DFT results

1. Hf6NS (R-3): r²SCAN shear modulus 70.5 GPa, Young's modulus 181 GPa, Poisson ratio 0.28, density 12.2 g/cm³, hydrostatic bulk modulus 138 GPa, universal anisotropy index 0.54
2. lithium niobate-type zinc metagermanate: r²SCAN shear modulus 115 GPa, Young's modulus 295 GPa
3. C14H22Cu3O16S2 (P-1): r2SCAN+rVV10 shear modulus 6.6 GPa, Young's modulus 17.8 GPa, Poisson ratio 0.35, density 2.09 g/cm³, hydrostatic bulk modulus 18.4 GPa, universal anisotropy index 3.4
4. Sc9O3N7 (Cm): r²SCAN shear modulus 131 GPa, Young's modulus 318 GPa
5. AgCrO3F (C2/m): r²SCAN shear modulus 4.2 GPa, Young's modulus 11.4 GPa, Poisson ratio 0.35, density 4.27 g/cm³, hydrostatic bulk modulus 8.2 GPa, universal anisotropy index 11
6. Mg4Pd5Sb4 (R3m): r²SCAN shear modulus 34.0 GPa, Young's modulus 91.2 GPa, Poisson ratio 0.34, density 7.25 g/cm³, hydrostatic bulk modulus 95.8 GPa, universal anisotropy index 0.64
7. RbNaMo2O4 (R-3m): r2SCAN+U shear modulus 58 GPa, Young's modulus 146 GPa
8. Mo2AlSi3 (P3112): r²SCAN shear modulus 157 GPa, Young's modulus 375 GPa
9. Ca2Cu3Al (P63/mmc): r²SCAN shear modulus 35.1 GPa, Young's modulus 89.5 GPa, Poisson ratio 0.27, density 4.57 g/cm³, hydrostatic bulk modulus 66.0 GPa, universal anisotropy index 0.06
10. Sc3AsTe2 (C2/m): r²SCAN shear modulus 44.6 GPa, Young's modulus 111 GPa, Poisson ratio 0.24, density 5.40 g/cm³, hydrostatic bulk modulus 72.2 GPa, universal anisotropy index 0.58
11. Ba8CuAu3 (R-3m): r2SCAN+rVV10 shear modulus 6.1 GPa, Young's modulus 15.8 GPa, Poisson ratio 0.29, density 5.10 g/cm³, hydrostatic bulk modulus 12.3 GPa, universal anisotropy index 0.29
12. Y2CrO6 (I-42m): r²SCAN shear modulus 26 GPa, Young's modulus 73 GPa
13. CuAlGeSe4 (I-4): r²SCAN shear modulus 28.1 GPa, Young's modulus 69.8 GPa, Poisson ratio 0.24, density 4.85 g/cm³, hydrostatic bulk modulus 45.2 GPa, universal anisotropy index 0.73 [measured: CuAlGeSe4 (tetragonal): density 4.75 g/cm³]
14. C6H6AgNO3S (P21/c): r2SCAN+rVV10 shear modulus 8.1 GPa, Young's modulus 22.2 GPa, Poisson ratio 0.36, density 2.53 g/cm³, hydrostatic bulk modulus 25.7 GPa, universal anisotropy index 1.2
15. Sb2SeS2 (R-3m): r2SCAN+rVV10 shear modulus 21.6 GPa, Young's modulus 54.0 GPa, Poisson ratio 0.25, density 5.07 g/cm³, hydrostatic bulk modulus 31.7 GPa, universal anisotropy index 1.4
16. Mg2AgZn (Pmmm): r²SCAN shear modulus 28.0 GPa, Young's modulus 73.3 GPa, Poisson ratio 0.31, density 5.21 g/cm³, hydrostatic bulk modulus 64.1 GPa, universal anisotropy index 5.5
17. TlOsO3 (P63/mmc): r²SCAN shear modulus 51 GPa, Young's modulus 133 GPa
18. Ta8Nb3W2 (P-1): r²SCAN shear modulus 65.1 GPa, Young's modulus 177 GPa, Poisson ratio 0.36, density 15.2 g/cm³, hydrostatic bulk modulus 209 GPa, universal anisotropy index 0.07
19. TiAl2 (I41/amd): r²SCAN shear modulus 90 GPa, Young's modulus 215 GPa
20. Ca2Cu4ZnGe3 (P-4m2): r²SCAN shear modulus 38.6 GPa, Young's modulus 101 GPa, Poisson ratio 0.31, density 6.00 g/cm³, hydrostatic bulk modulus 85.9 GPa, universal anisotropy index 0.51
21. trisodium phosphate (Pmn21): r2SCAN+rVV10 shear modulus 20 GPa, Young's modulus 53 GPa
22. Ba2Pt2Ga3Sn (Cm): r²SCAN shear modulus 23.9 GPa, Young's modulus 63.4 GPa, Poisson ratio 0.33, density 8.33 g/cm³, hydrostatic bulk modulus 58.6 GPa, universal anisotropy index 1.0
23. LiMg2GaSe4 (I-42m): r2SCAN+rVV10 shear modulus 18 GPa, Young's modulus 47 GPa
24. Nb2F5 (Im-3m): r²SCAN shear modulus 36.0 GPa, Young's modulus 93.1 GPa, Poisson ratio 0.29, density 5.07 g/cm³, hydrostatic bulk modulus 74.8 GPa, universal anisotropy index 1.7 [measured: density 4.91 g/cm³ (cubic)]
25. LiGdSeS (R3m): r²SCAN shear modulus 23.8 GPa, Young's modulus 60.8 GPa, Poisson ratio 0.28, density 5.12 g/cm³, hydrostatic bulk modulus 44.2 GPa, universal anisotropy index 1.3
26. Sr2Cu2In (Immm): r²SCAN shear modulus 20 GPa, Young's modulus 51 GPa
27. MgGa2 (P6/mmm): r²SCAN shear modulus 13 GPa, Young's modulus 36 GPa
28. Y2GaSi2 (Immm): r²SCAN shear modulus 53.3 GPa, Young's modulus 132 GPa, Poisson ratio 0.24, density 4.93 g/cm³, hydrostatic bulk modulus 83.4 GPa, universal anisotropy index 0.38
29. Mg8Ge3SiO16 (P-4m2): r²SCAN shear modulus 113 GPa, Young's modulus 281 GPa
30. copper metaborate (I41/amd): r2SCAN+U shear modulus 37 GPa, Young's modulus 101 GPa
31. Hf3Pt3Sb4 (I-43d): r²SCAN shear modulus 54 GPa, Young's modulus 143 GPa
32. BaMg3Ag (P21/m): r²SCAN shear modulus 10.1 GPa, Young's modulus 27.3 GPa, Poisson ratio 0.35, density 3.81 g/cm³, hydrostatic bulk modulus 29.8 GPa, universal anisotropy index 3.2